Calculated properties

Formula & Space group & Functional & Result \\
\hline
Pt₄Co₃Mo & I4/mmm & PBEsol+DMFT & electronic heat capacity coefficient γ 147.84 mJ/(mol K²) \\
Ti₄ON & I4₁md & r2SCAN, harmonic & ratio of the lowest phonon gap's upper edge to its lower (1 if there is no gap) by r2SCAN 1.19; zero-point energy by r2SCAN 63.2 meV per atom; vibrational entropy at 298 K by r2SCAN 110.4 J/(mol K) \\
Fe5Rh2Pt5 & C2/m & r2SCAN meta-GGA & energy above hull 91 meV/atom; cohesive energy 5.43 eV/atom; states at Fermi level 0.69 per eV per atom; unenhanced Sommerfeld coefficient 19.6 mJ/(mol K²); density 14.4 g/cm³; formation energy with spin-orbit coupling -0.200 eV/atom \\
Sn₃Ba₂S₈ & C2/m & r2SCAN+rVV10 & isochoric heat capacity (50 K) 95 J/(mol K); isochoric heat capacity (100 K) 191 J/(mol K); isochoric heat capacity (200 K) 274 J/(mol K); isochoric heat capacity (298 K) 300 J/(mol K); isochoric heat capacity (600 K) 317 J/(mol K); isochoric heat capacity (1000 K) 322 J/(mol K) \\